Computed values

r2SCAN meta-GGA gives a PtSn/BeTe (110) Schottky junction an interfacial energy per unit area (γ_int) of 0.97 J/m^2.

PET-MAD-S 1.6 (machine-learned potential) predicts that neutral Ru on the vanadium site (Ru_V) (next to 8 V) in V7Ru (space group No. 229) (Ru-rich limit, 32-atom supercell) has an energy of formation of -1.41 eV.

r2SCAN meta-GGA predicts that Ca6S5Se (space group No. 12) (at 8 gigapascals) has a static dielectric constant of 9.4.

r2SCAN+rVV10 gives a configurationally random alloy of PbxSr1−xTe (x = 0.486) (space group No. 225) a ΔH_f of -1.27 eV/atom.

HSE06 hybrid DFT predicts that Co2Pd (space group No. 62) has a calculated band gap of 0.00 eV.

r2SCAN meta-GGA gives MgCoAl3 (space group No. 62) a ⟨q_Bader⟩(Mg) of 1.52 e, a ⟨q_Bader⟩(Co) of -4.29 e and a ⟨q_Bader⟩(Al) of 0.92 e.

r2SCAN meta-GGA predicts that La8Ru3Ir2 (space group No. 12) has an Ir 5d orbital occupancy per atom of 8.0 and a normalized first moment of the occupied Ir 5d projected density of states about E_F of -2.62 eV.

r2SCAN shifted to the HSE06 gap predicts that NaSrCuS2 (space group No. 13) has a static index of refraction (electronic only) of 2.08, an optical dielectric constant of 4.31, a n(589 nm) of 2.16, a long-wavelength refractive-index anisotropy of 0.117, a birefringence (λ = 589 nm) of 0.132 and a ν_d of 17.

r2SCAN meta-GGA gives Hf2CTe (space group P63/mmc) an elastic stiffness constant C33 of 299.3 GPa, an elastic stiffness constant C44 of 114.8 GPa, a polycrystalline Poisson's ratio ν (Hill average) of 0.221, a v_L (polycrystal) of 4.988 km/s, a transverse sound velocity v_t of the polycrystalline aggregate of 2.986 km/s and an elastic Debye temperature θ_D of 379.0 K.

r2SCAN meta-GGA predicts that ZnIn2GeN4 (space group I-42m) has a specific heat c_v at 298 K of 0.352 J g⁻¹ K⁻¹.

r2SCAN with HSE06 band edges gives largely disordered OsPb on amorphous Al2O3 (remark: a learned potential made the glass; doubtful) a Schottky barrier Φ_p of 4.318 eV.

r2SCAN meta-GGA predicts that orthorhombic copper germanium selenide has a normalized first moment of the occupied Se 4p projected density of states about E_F of -4.09 eV.

r2SCAN+rVV10 with HSE06 band edges predicts that a Zr vacancy defect (Vac_Zr) in Sc3In3ZrSe8 (space group No. 166) (remark: further charges may be stable) has a charge-state transition level (0/-) referenced to the VBM of 0.00 eV, a charge-state transition level (0/-) under the CBM of 0.29 eV, a charge-state transition level (-/2-) referenced to the VBM of 0.01 eV, a charge-state transition level (-/2-) under the CBM of 0.28 eV, a charge-state transition level (2-/3-) referenced to the VBM of 0.03 eV and a charge-state transition level (2-/3-) under the CBM of 0.26 eV.

r2SCAN meta-GGA predicts that LaMgCuGa2 (space group No. 119) has a maximum ρλ over the transport axes of 16.1 ×10⁻¹⁶ Ω m².

HSEsol predicts that the (010) surface of Ca2ZrO4 (space group Pbam) (14.7 Å film) has a calculated direct band gap of 4.764 eV.

r2SCAN+U gives cubic perovskite strontium manganese trioxide a Sr-site V_zz of 0.00 ×10²¹ V/m², a Mn-site V_zz of 0.00 ×10²¹ V/m², an O-site V_zz of 12.7 ×10²¹ V/m², a quadrupole asymmetry parameter for oxygen of 0.00, a size of the O NMR quadrupolar coupling C_Q of 7.88 MHz and a frequency of the uppermost O NQR line of 2.36 MHz.